Calculated properties

formula, space group, method, result, expt.
Cs2RbVOF5, I4mm, HSE06, largest magnitude of the magnetisation integrated over one V-centred atomic sphere 0.74 μ_B, -
Sr2NiRhO6, Fm-3m, HSE06, largest magnitude of the magnetisation integrated over one Ni-centred atomic sphere 1.72 μ_B; largest magnitude of the magnetisation integrated over one Rh-centred atomic sphere 1.37 μ_B; largest magnitude of the magnetisation integrated over one O-centred atomic sphere 0.23 μ_B, -
La5Ir2O12 (lanthanum iridium oxide), C2/m, HSE06, largest magnitude of the magnetisation integrated over one Ir-centred atomic sphere 0.68 μ_B; largest magnitude of the magnetisation integrated over one O-centred atomic sphere 0.12 μ_B, -
AgV2Br6 (silver vanadium bromide), P-31m, HSE06, largest magnitude of the magnetisation integrated over one V-centred atomic sphere 2.52 μ_B, -
AgHfTeO6, C2/c, HSE06, largest magnitude of the magnetisation integrated over one Ag-centred atomic sphere 0.55 μ_B, -
Ni2GeO4, Fd-3m, HSE06, largest magnitude of the magnetisation integrated over one Ni-centred atomic sphere 1.71 μ_B; largest magnitude of the magnetisation integrated over one O-centred atomic sphere 0.10 μ_B, "ordered moment 2.2 μB (cubic, for Ni, 4.2 K)"
AcNiReO6 (actinium nickel rhenium oxide), P312, HSE06, largest magnitude of the magnetisation integrated over one Ni-centred atomic sphere 1.69 μ_B, -
RhTi4S8 (rhodium titanium sulfide), C2/m, HSE06, largest magnitude of the magnetisation integrated over one Rh-centred atomic sphere 0.51 μ_B, -
Rb2ZnCo3F12, P-1, HSE06, largest magnitude of the magnetisation integrated over one Co-centred atomic sphere 3.19 μ_B; largest magnitude of the magnetisation integrated over one F-centred atomic sphere 0.12 μ_B, -
rubidium manganate (Rb2MnO4), Pnma, HSE06, largest magnitude of the magnetisation integrated over one Mn-centred atomic sphere 0.81 μ_B, -
KBa2Ni2F9 (potassium barium nickel fluoride), R3m, HSE06, largest magnitude of the magnetisation integrated over one Ni-centred atomic sphere 1.74 μ_B, -
CoTi(PO4)2, P1, HSE06, largest magnitude of the magnetisation integrated over one Co-centred atomic sphere 2.70 μ_B, -